When a substitutional zinc impurity at the thallium site (site 1 of 2) in KNaTl₂O₂ [Cm, monoclinic] (1 in 12) is calculated with r2SCAN+rVV10, the total spin moment per cell is 1 μ_B and the largest atomic spin magnetic moment is 0.053 μ_B.
When a substitutional germanium impurity at the antimony site in ScSbO₄ [I4₁md, tetragonal] (1 in 4) is calculated with mBJ, the total spin moment per cell is 1 μ_B and the largest atomic spin magnetic moment is 0.415 μ_B.
When a substitutional zinc impurity at the zirconium site in scheelite-type ZrGeO₄ (1 in 8) is calculated with GGA-PBEsol, the total spin moment per cell is 2 μ_B and the largest atomic spin magnetic moment is 0.157 μ_B.
When a substitutional nickel impurity at the iron site in Sc₂FePt [Fm3̄m, cubic] (1 in 8) is calculated with HSE06 (remark: doubtful), the total spin moment per cell is 3.714 μ_B and the largest atomic spin magnetic moment is 1.773 μ_B.
We ran LDA on a substitutional phosphorus impurity at the silicon site (site 1 of 2) in CsSiTe₃ [Cc, monoclinic] (1 in 8) (remark: doubtful) and found that its total spin moment per cell is 0.329 μ_B and its largest atomic spin magnetic moment is 0.113 μ_B.
When a neutral vacancy on the cesium sublattice in Cs₂MoF₆ [P3̄m1, trigonal] (27-atom cell) is calculated with vdW-DF2, the total spin moment per cell is 5 μ_B and the largest atomic spin magnetic moment is 1.315 μ_B.
When a substitutional zirconium impurity at the calcium site in α-CaF₂ (1 in 8) is calculated with TM, the total spin moment per cell is 2 μ_B and the largest atomic spin magnetic moment is 1.327 μ_B.
When neutral manganese on the selenium site in MnNiSe₂O₈ [P3̄m1, trigonal] (36-atom cell) is calculated with AM05 (remark: not the ground state), the total spin moment per cell is 20 μ_B and the largest atomic spin magnetic moment is 3.367 μ_B.
When a substitutional antimony impurity at the sulfur site in K₂WO₃S [P1̄, triclinic] (1 in 4) is calculated with WC, the total spin moment per cell is 1 μ_B and the largest atomic spin magnetic moment is 0.618 μ_B.
We ran r²SCAN on a substitutional zinc impurity at the silicon site in beta-Si₃N₄ (1 in 12) (remark: doubtful: the moment doesn't fit the electron count, so bands are partly filled on this k-mesh) and found that its total spin moment per cell is 1.672 μ_B and its largest atomic spin magnetic moment is 0.466 μ_B.
We ran WC on Bi substituting for Si in BaSi2 [P4332] (1 in 32) (remark: doubtful: the moment doesn't fit the electron count, so bands are partly filled on this k-mesh) and found that its total spin moment per cell is 0.740 μ_B and its largest atomic spin magnetic moment is 0.052 μ_B.
We ran LDA on a substitutional cobalt impurity at the aluminum site (site 3 of 3) in Al₄CO₄ [Cmc2₁, orthorhombic] (1 in 16) and found that its total spin moment per cell is 4 μ_B and its largest atomic spin magnetic moment is 2.797 μ_B.
When a neutral vacancy on the chlorine sublattice in CaInClBr₂ [Cmcm, orthorhombic] (30-atom cell) is calculated with r²SCAN, the total spin moment per cell is 1 μ_B and the largest atomic spin magnetic moment is 0.153 μ_B.
When a neutral vacancy on the nickel sublattice in α-K₃NiO₂ (24-atom cell) is calculated with GGA-PBEsol, the total spin moment per cell is 4 μ_B and the largest atomic spin magnetic moment is 0.933 μ_B.
We ran r²SCAN on a substitutional niobium impurity at the titanium site in Mg₂TiO₄ [Pbam, orthorhombic] (1 in 4) (remark: doubtful) and found that its total spin moment per cell is 1 μ_B.
We ran r2SCAN+rVV10 on a substitutional cadmium impurity at the silicon site (site 5 of 5) in 15R-SiC (1 in 35) and found that its total spin moment per cell is 2 μ_B and its largest atomic spin magnetic moment is 0.287 μ_B.
When a substitutional bismuth impurity at the tin site (6-fold site) in SrSn₂Te₃ [Pmc2₁, orthorhombic] (1 in 8) is calculated with r²SCAN (remark: doubtful: the moment doesn't fit the electron count, so bands are partly filled on this k-mesh), the total spin moment per cell is 0.889 μ_B and the largest atomic spin magnetic moment is 0.244 μ_B.
We ran HSE06+D3(BJ) on a substitutional vanadium impurity at the molybdenum site (next to 3 S and 3 Se) in W₂Mo₂S₅Se₃ [Cm, monoclinic] (1 in 4) (remark: doubtful) and found that its total spin moment per cell is 0.500 μ_B and its largest atomic spin magnetic moment is 0.772 μ_B.
When a neutral F interstitial in MnTe2S6 [C2/m] (27-atom cell) is calculated with BEEF-vdW, the total spin moment per cell is 10 μ_B and the largest atomic spin magnetic moment is 3.533 μ_B.
When a substitutional indium impurity at the lead site in Rb₂PbO₃ [Pnma, orthorhombic] (1 in 4) is calculated with GGA-PBEsol (remark: doubtful: the moment doesn't fit the electron count, so bands are partly filled on this k-mesh), the total spin moment per cell is 0.849 μ_B and the largest atomic spin magnetic moment is 0.424 μ_B.
When a substitutional manganese impurity at the ruthenium site in Mg₂RuH₄ [Cmcm, orthorhombic] (1 in 8) is calculated with r²SCAN, the total spin moment per cell is 1 μ_B and the largest atomic spin magnetic moment is 0.851 μ_B.
When a substitutional bismuth impurity at the silicon site in Zn₂SnSiN₄ [Pmn2₁, orthorhombic] (1 in 4) is calculated with optB86b-vdW, the total spin moment per cell is 0.924 μ_B and the largest atomic spin magnetic moment is 0.139 μ_B.
We ran r2SCAN+rVV10 on Cu substituting for Zn in CdSnZnO3 [P21/m] (1 in 4) and found that its total spin moment per cell is 1 μ_B and its largest atomic spin magnetic moment is 0.637 μ_B.
When a substitutional sodium impurity at the strontium site in Sr₂SnO₄ [Cmce, orthorhombic] (1 in 8) is calculated with r2SCAN+D3(BJ), the total spin moment per cell is 0.999 μ_B and the largest atomic spin magnetic moment is 0.282 μ_B.